Calculated properties

At the r²SCAN level, AcMnO₆Te in P3̄1c shows a magnetic moment of 0.44 μB/atom.
At the r2SCAN+rVV10 level, GeSbSe₃ in R3m (remark: without LO-TO splitting) shows a highest zone-center phonon of 238 cm-1.
At the r2SCAN+rVV10 shifted to the HSE06 gap level, AuH₄NSe₄W in I4̄ shows a calculated onset above band gap of 0.40 eV, an onset of direct absorption at 10 per μm of 2.10 eV, a direct absorption at 589 nm of 13 per μm and an efficiency of an ideal solar cell 0.5 μm thick by direct absorption of 16.1 %.
According to HISS, scandium replacing cobalt (ScCo) in L10 CoPt (site fraction 1/16) has a largest spin moment on one atom of 2.500 μB.
According to SevenNet-l3i5 (machine-learned potential), Au₂BaCdZn in F222 has a lowest optical phonon at the zone centre (negative if imaginary) of 36.96 cm⁻¹.
At the PBEsol+D3 level, α-magnesium antimonide ([0001] axis strained uniaxially by +1.5%) shows a calculated smallest direct gap of 1.300 eV.
According to r²SCAN, Ti2MnFeIr2Ga2 in P-4m2 has a log moment slope with log volume of 1.68 and a hydrostatic bulk modulus of 169 GPa.
At the r²SCAN level, Nb₃RuS₆ in P6₃22 shows a Curie Weiss temperature of 9.4 K.
At the r²SCAN level, zinc germanium arsenide (ZnGeAs₂) in R3m shows a wavelength (dip in reflectance) of 690 nm and a reflectance (dip in reflectance) of 31 %.
According to r²SCAN, the (010) surface of jeppeite (K2Ti6O13) in C2/m (ending in K2Ti6O13 over K2Ti6O13) has an outer atoms move out from slab middle (K) of 0.01 Å and an outer atoms move out from slab middle (Ti) of -0.09 Å.
At the r2SCAN shifted to the HSE06 gap level, Cs₂Mo₃O₁₂Te in P6₃ shows an onset of direct absorption at 1 per μm of 3.92 eV, a calculated onset above band gap of 0.04 eV, an onset of direct absorption at 10 per μm of 4.55 eV, a direct absorption at 589 nm of 0.00 per μm and an efficiency of an ideal solar cell 0.5 μm thick by direct absorption of 0.1 %.
At the HSE06 + spin-orbit coupling level, In0.125Al0.875As/In0.6875Ga0.3125P on In0.875Al0.125P(001) shows an electron barrier from the first layer into the second of -0.325 eV, a hole barrier from the first layer into the second of 0.00521 eV, a calculated first layer's gap of 1.77 eV and a calculated second layer's gap of 1.45 eV.
At the HSE06 + spin-orbit coupling level, GaPt in P2₁3 shows a undoped Seebeck coefficient with scattering by density of states (300 K) of 2 μV/K, a undoped Seebeck coefficient with scattering by density of states (600 K) of -13 μV/K and a undoped Seebeck coefficient with scattering by density of states (900 K) of -27 μV/K.
At the HISS level, FeSbSe in P2₁/c shows a calculated smallest direct gap of 1.420 eV.
According to r2SCAN, from the optical spectrum, Ta4CN in C2/m (wavelength: 633, thickness: 10) has a plasma energy of the free electrons of 5.58 eV.
At the r²SCAN level, Ba₃In₄Mg₂ in C2/m shows a plasma frequency of 2.31 eV, a rms Fermi velocity of 3.22 ×10⁵ m/s, a resistivity times mean free path of 35.3 ×10⁻¹⁶ Ω m², a lowest plasma frequency of 1.74 eV, a highest plasma frequency of 2.76 eV and a resistivity times mean free path along best axis of 24.9 ×10⁻¹⁶ Ω m².
At the r²SCAN level, YHfZr2N4 in R3m shows a magnetic moment of 0.00 μB/atom.
At the r2SCAN+rVV10 level, K₂S₃Sn₂ in I2₁3 shows a bulk modulus of 14 GPa.
At the r2SCAN+rVV10 level, cubic SiC₂N₄(110) covered by tetragonal NiF₂(110) shows a work of separation of 0.119 J/m², a shortest distance across of 1.94 Å and an interface dipole of 2.32 eV.
According to r2SCAN, from the Fermi surface, Ti2NiCu3Al2 in Pn-3m has a mean plasma frequency of 3.79 eV.
According to HSE06, AgAuO2 in C2/m has a calculated least direct gap of 1.52 eV, a calculated band gap with spin-orbit coupling of 1.22 eV and a calculated least direct gap with spin-orbit coupling of 1.61 eV.
According to r2SCAN+DMFT at 600 K with U = 6.7 eV and a fixed double counting, paramagnetic, Nb₂NiPd₉ in I4/mmm (u: 6.7, double counting: fixed, bands: r2scan, kelvin: 600) has a paramagnet's gap by DMFT of 0.0 eV, a paramagnet's largest lasting local moment along one axis by DMFT of 0.47 μB and a largest instantaneous local moment along one axis by DMFT of 1.77 μB.
According to r²SCAN, Ga₂O₇Si₂ in C2/m has an elastic Debye temperature of 465.3 K.
At the r2SCAN+rVV10 level, Br₆Ga₃Y in P2₁/c shows a formation energy of -1.14 eV/atom.
At the r2SCAN + spin-orbit coupling level, BaO₈P₂Si in R3̄m shows a valence spin splitting of 0.00 meV, a valence spin splitting coefficient α of 0.00 eV Å, a conduction spin splitting of 0.00 meV and a conduction spin splitting coefficient α of 0.00 eV Å.
According to HSE06+BSE, ordered Sn₀.₅Si₀.₅O₂ in I4̄ (+4.5% (001) biaxial strain) has a binding energy of the lowest direct exciton of 1.556 eV, an energy of the lowest bright exciton of 4.025 eV and a refractive index at 589 nm with excitons of 1.682.
At the r²SCAN level, KV4O10 in Cmcm shows a formation energy of -2.55 eV/atom.
According to LDA, a sheet of ZrVSnSe6 in Cm (2 layers) has a density of states within about 0.2 eV of the Fermi level of 0.503 states/eV per atom and a largest spin moment on one atom of 1.001 μB.
At the r²SCAN level, HgBeTe2 in Cm (remark: signs depend on the cell's orientation) shows a second-harmonic coefficient (d11) of 90.9 pm/V, a second-harmonic coefficient (d32) of -77.9 pm/V, a second-harmonic coefficient (d13) of -66.2 pm/V, a second-harmonic coefficient (d33) of 59.7 pm/V, a second-harmonic coefficient (d12) of -49.3 pm/V and a second-harmonic coefficient (d31) of 42.8 pm/V.
According to r2SCAN+rVV10, CeCl₂Cs₂S₂ in I4/mmm has a calculated least direct gap of 0.64 eV.
At the r²SCAN level, AsGa₄N₃ in P3m1 ([11̄00] axis strained uniaxially by -1.5%) (remark: without LO-TO splitting) shows a highest zone-center phonon of 651 cm-1.
According to r2SCAN+rVV10, Bi₃InSe₈Sn₂ in C2/m has an elastic constant (C46) of 1.9 GPa.